AgAsOSe [P2_1] was studied in r²SCAN, where its bulk modulus equals 23 GPa.